{"compound": "AgInSn2", "space_group": "P4/mmm", "system": "+4.5% shear strain between [100] and [001]", "method": "PBEsol", "wavenumber of the lowest-lying optical phonon at the Brillouin zone centre (negative if imaginary) [cm^-1]": 38.00}
{"compound": "Ti2SnC", "space_group": "R3m, No. 160", "method": "r2SCAN", "wavenumber of the lowest-lying optical phonon at the Brillouin zone centre (negative if imaginary) [cm^-1]": 98.29}
{"compound": "Mg4InGaNb2N8", "space_group": "Pm", "method": "r2SCAN", "wavenumber of the lowest-lying optical phonon at the Brillouin zone centre (negative if imaginary) [cm^-1]": 110.8, "average high-frequency dielectric constant": 5.396, "isotropically averaged refractive index n(λ → ∞)": 2.323}
{"compound": "AlB2P2Sb", "space_group": "P3m1", "method": "PET-MAD-S 1.6 (machine-learned potential)", "wavenumber of the lowest-lying optical phonon at the Brillouin zone centre (negative if imaginary) [cm^-1]": 97.59, "directionally averaged lattice thermal conductivity κ_L at 300 K [W m⁻¹ K⁻¹]": 58.35, "phonon thermal conductivity perpendicular to the c-axis at 300 K [W m⁻¹ K⁻¹]": 66.47, "c-axis κ_lat at 300 K [W m⁻¹ K⁻¹]": 42.09, "average κ_L at 300 K (isotopically pure) [W m⁻¹ K⁻¹]": 60.71}